Calculated properties

We ran DFT (r2SCAN) on Cu1 In1 P2 Sr1 (No. 12) and found that its hull distance is 92 meV atom⁻¹, its cohesive energy per atom is 3.61 eV per atom and its ρ<sub>calc</sub> is 4.50 g cm⁻³.
When holes in the valence band of K<sub>2</sub>C<sub>2</sub>O<sub>4</sub>·H<sub>2</sub>O (C2/c, #15) is calculated with HSE06+SOC (remark: The holes are so heavy that they may hop rather than move in bands, which the calculation assumes), the Seebeck coefficient (1e+18 cm⁻³ doping, 600 K) is 834 μV/K, the Seebeck coefficient (1e+19 cm⁻³ doping, 600 K) is 635 μV/K, the Seebeck coefficient (1e+20 cm⁻³ doping, 600 K) is 437 μV/K and the Seebeck coefficient (1e+21 cm⁻³ doping, 600 K) is 238 μV/K.
We ran DFT (r2SCAN) on In<sub>12</sub>Ir<sub>6</sub>Sr (R-3m, #166) and found that its mean Bader charge on strontium atoms is 1.46 e, its mean Bader charge on iridium atoms is -1.25 e and its mean Bader charge on indium atoms is 0.50 e.
When a N dopant on an O site (N<sub>O</sub>) in C<sub>12</sub>H<sub>10</sub>MgO<sub>5</sub>S (C2/c, #15) (8f site, fractional coordinates 0.02, 0.24, 0.97) is calculated with hybrid DFT (HSE06), the acceptor ionization energy (1-/0) is 1.62 eV and the acceptor level (1-/0) below E<sub>c</sub> is 2.56 eV.
When N on O's site next to S on O's site in β-Ga2O3 (C2/m) is calculated with hybrid DFT (HSE06) (remark: N_O–S_O(+5) may not be converged; the host may rearrange around N_O–S_O(+5); shallow levels aren't counted), the most positive stable charge state is 5 e.
When Ga<sub>3</sub>RhSc (Pm-3m, #221) is calculated with DFT (r2SCAN), the elastic stiffness C11 is 177 GPa, the elastic stiffness C12 is 99.3 GPa and the elastic stiffness C44 is 73.7 GPa.
We ran r2SCAN+rVV10 on FrRb2H3 (P-3m1) and found that its Fr-site V<sub>zz</sub> is -15.9 ×10²¹ V/m², its electric field gradient asymmetry η at the francium nucleus is 0.00, its Rb-site V<sub>zz</sub> is 1.50 ×10²¹ V/m², its electric field gradient asymmetry η at the rubidium nucleus is 0.00, its magnitude of the Rb quadrupole coupling constant is 4.84 MHz and its highest-frequency Rb NQR line is 2.42 MHz.
When Ge<sub>3</sub>TeSe<sub>2</sub> (P2<sub>1</sub>/m, #11) is calculated with HSE06+SOC, the thermoelectric power of the undoped crystal at 300 K is -396 μV/K, the thermoelectric power of the undoped crystal at 600 K is -209 μV/K and the thermoelectric power of the undoped crystal at 900 K is -154 μV/K.
We ran DFT-PBEsol on Ag2Ga2STe3 (P1) (P1 order with 58% unlike pairs) and found that its theoretical band gap is 0.00 eV.
When C4H4P8 (P21/c) is calculated with rVV10, the volume per atom is 16.4 Å3/atom.
When PbSnGe<sub>2</sub>Te<sub>6</sub> (P312, #149) is calculated with r2SCAN+rVV10 (remark: doubtful: the cell and its end members may not have kept one structure), the energy of mixing ΔE<sub>mix</sub> (reference states: SnGeTe<sub>3</sub> and PbGeTe<sub>3</sub>, both in space group P-31m) is -15.67 meV atom⁻¹.
When HgCs<sub>2</sub>Te<sub>2</sub> (I4/mmm, #139) is calculated with r2SCAN+D3(BJ), the CBM effective mass is 0.42 m₀.
When Sc<sub>3</sub>AuO<sub>6</sub> (P-1, #2) is calculated with hybrid DFT (HSE06), the theoretical smallest valence-to-conduction band separation at the same k-point is 3.63 eV, the theoretical band-gap energy (incl. SOC) is 3.53 eV and the theoretical direct gap E<sub>g</sub>,dir with spin-orbit coupling included is 3.70 eV.
We ran r2SCAN+rVV10 on (NH<sub>3</sub>OH)C<sub>3</sub>H<sub>2</sub>O<sub>2</sub>N<sub>9</sub> (P1, #1) and found that its formation energy from the elements is 0.00 eV per atom.
When a Si dopant on a P site (Si<sub>P</sub>) (site 4 of 5) in Al<sub>2</sub>In<sub>4</sub>NP<sub>5</sub> (Pm, #6) (1-in-10 replacement) is calculated with DFT-PBEsol (remark: doubtful: the moment doesn't fit the electron count, so bands are partly filled on this k-mesh), the theoretical occupied-unoccupied gap is 0.000 eV.
We ran DFT (r2SCAN) on Pt<sub>2</sub>Sr<sub>2</sub>Ge (C2/c, #15) and found that its Sr-site V<sub>zz</sub> is 8.34 ×10²¹ V/m², its electric field gradient asymmetry η at the strontium nucleus is 0.91, its magnitude of the Sr quadrupole coupling constant is 61.5 MHz, its highest-frequency Sr NQR line is 9.53 MHz and its Ge-site V<sub>zz</sub> is -1.97 ×10²¹ V/m².
When C4H10Al3FNO13P3 (P-1) is calculated with r2SCAN+rVV10, the mean Bader charge on fluorine atoms is -0.90 e.
When Ga<sub>3</sub>Zn<sub>4</sub>Y (P4/mmm, #123) is calculated with DFT (r2SCAN), the Y-site V<sub>zz</sub> is 3.50 ×10²¹ V/m², the electric field gradient asymmetry η at the yttrium nucleus is 0.00, the Zn-site V<sub>zz</sub> is -1.34 ×10²¹ V/m², the electric field gradient asymmetry η at the zinc nucleus is 0.31, the magnitude of the Zn quadrupole coupling constant is 3.95 MHz and the highest-frequency Zn NQR line is 1.16 MHz.
When CuCo<sub>3</sub>TiTa (R3m, #160) (under uniaxial strain of +2.4% in the [0001] direction) is calculated with MS-B86bl, the theoretical band gap is 0.00 eV.
We ran DFT (LDA) on Bi2Sb2S3Te3 (R-3m) and found that its volume per atom is 27.6 Å3/atom.
When Bi<sub>3</sub>Sn<sub>3</sub>Sb (P-1, #2) is calculated with r2SCAN+rVV10, the tin 5s density of states at the Fermi energy per eV per tin atom is 0.072, the tin 5p density of states at the Fermi energy per eV per tin atom is 0.39, the bismuth 6s density of states at the Fermi energy per eV per bismuth atom is 0.039, the bismuth 6p density of states at the Fermi energy per eV per bismuth atom is 0.46, the antimony 5s density of states at the Fermi energy per eV per antimony atom is 0.052 and the antimony 5p density of states at the Fermi energy per eV per antimony atom is 0.40.
We ran DFT (r2SCAN) on CaY3Ag2 (Pmc21) and found that its perceptual lightness L* is 76, its CIELAB a* (+ red, − green) is 1, its color parameter b* is 5 and its C* is 5.
We ran r2SCAN+rVV10 shifted to the HSE06 gap on Bi<sub>2</sub>YK<sub>3</sub>Se<sub>6</sub> (C2/m, #12) and found that its n(589 nm, E ⊥ ab) is 2.76, its RI at 589 nm (along a) is 3.18 and its n (E ∥ b, λ = 589 nm) is 3.18.
When ZnCdMg<sub>2</sub>Te<sub>4</sub> (Pmm2, #25) ([010]–[100] shear strain: +2.25%) is calculated with DFT-PBEsol (remark: without LO-TO splitting), the ω<sub>max</sub>(Γ) is 263 cm⁻¹.